Simulation summary

[SevenNet-l3i5 (machine-learned potential)] Sc₃Hf₂TaPt₆ [Cmmm, orthorhombic]: volume of the unit cell = 441.2 Å³, number of atoms in the cell = 24
[LDA] FeCoS₂ [P4̄m2, tetragonal]: volume of the unit cell = 59.24 Å³, number of formula units Z = 1
[r²SCAN] Ca₃CuIn₃Sn₂ [P6̄2m, hexagonal]: volume of the unit cell = 228.0 Å³, number of atoms in the cell = 9
[HSE06] CaBeO2 [P212121]: volume of the unit cell (Z = 4) = 161.3 Å³
[r2SCAN0] SrThBr₆ [R3̄, rhombohedral]: volume of the unit cell (hexagonal axes, Z = 3) = 906.6 Å³
[PBE] cobalt gallate [Imma, orthorhombic]: volume of the unit cell (28 atoms) = 296.0 Å³
[r²SCAN] Ti₄GeSiN₂ [P6̄m2, hexagonal]: volume of the unit cell = 99.84 Å³, number of formula units Z = 1
[PBEsol] Ga₂NP [R3m, rhombohedral]: volume of the unit cell (hexagonal axes) = 186.6 Å³, number of atoms in the cell = 12, volume per atom = 15.55 Å³
[rVV10] C₈H₆F₃NO [P1̄, triclinic] (remark: doubtful: two programs disagree under rVV10): volume of the unit cell (38 atoms) = 368.3 Å³, volume per atom = 9.692 Å³
[r²SCAN] Ti3Re2Sn [P4/mmm]: volume of the unit cell = 97.02 Å³, number of formula units Z = 1
[r²SCAN] CrNiPt₂ [Pmmm, orthorhombic]: volume of the unit cell = 54.64 Å³, number of atoms in the cell = 4
[AM05] Sr₂TiNbO₆ [I4/m, tetragonal]: volume of the unit cell (20 atoms) = 249.0 Å³
[r2SCAN+U] Mg₂VO₃ [I4/mmm, tetragonal]: volume of the unit cell = 115.3 Å³, number of atoms in the cell = 12
[rev-vdW-DF2] uranium trialuminide [Pm3̄m, cubic]: volume of the unit cell (Z = 1) = 77.44 Å³
[PBE] triiron silicide [Fm3̄m, cubic]: volume of the unit cell (Z = 4) = 175.6 Å³
[r²SCAN] Y₂HgS₄ [Fd3̄m, cubic]: volume of the unit cell (56 atoms) = 1432 Å³
[r²SCAN] lutetium oxyselenide [P3̄m1, trigonal]: volume of the unit cell (Z = 1) = 81.00 Å³
[r2SCANh] ZnBe₁₅Te₈S₈ [C2, monoclinic]: volume of the unit cell (Z = 2) = 1180 Å³
[SCAN+rVV10] LaSc₃S₄ [Pm3̄m, cubic]: volume of the unit cell (Z = 1) = 159.2 Å³, volume per atom = 19.91 Å³
[PBEsol] ordered Cd₀.₂₅Zn₀.₇₅Se [R3m, rhombohedral]: volume of the unit cell (hexagonal axes) = 569.0 Å³, number of atoms in the cell = 24, volume per atom = 23.71 Å³
[PBEsol] CaGaN [P4/nmm]: volume of the unit cell (6 atoms) = 93.21 Å³, volume per atom = 15.53 Å³
[MS-PBEl] Ta₅Al [Cmmm, orthorhombic]: volume of the unit cell (Z = 2) = 209.1 Å³
[r²SCAN] YInO2F2 [P21]: volume of the unit cell (Z = 2) = 168.0 Å³
[rSCAN] tungsten [Fm3̄m, cubic]: volume of the unit cell = 65.06 Å³, number of atoms in the cell = 4
[PET-OMat-S (machine-learned potential)] NiAu₆Cu₅ [Immm, orthorhombic]: volume of the unit cell = 354.5 Å³, number of formula units Z = 2
[HSE06] GaAlS2Se [Cm]: volume of the unit cell = 234.0 Å³, number of formula units Z = 2
[r2SCAN+rVV10] BaTh3As4 [R-3m]: volume of the unit cell (hexagonal axes, 24 atoms) = 698.4 Å³, volume per atom = 29.10 Å³
[r²SCAN] chalcopyrite cadmium tin arsenide [I4̄2d, tetragonal]: volume of the unit cell = 454.0 Å³, number of formula units Z = 4
[MEAM (force field)] fcc palladium: volume of the unit cell (4 atoms) = 58.82 Å³
[r²SCAN] W₂Pd₂AgAu [Imma, orthorhombic]: volume of the unit cell (24 atoms) = 383.5 Å³, volume per atom = 15.98 Å³
[r2SCAN0] Ca16CoSi7O32 [P1]: volume of the unit cell = 683.8 Å³, number of formula units Z = 1, volume per atom = 12.21 Å³
[r²SCAN] Ca2HgAl [Fm-3m]: volume of the unit cell (Z = 4) = 421.0 Å³